DFT results

1. rock-salt BiGd: r²SCAN+rVV10 E_f -1.10 eV atom⁻¹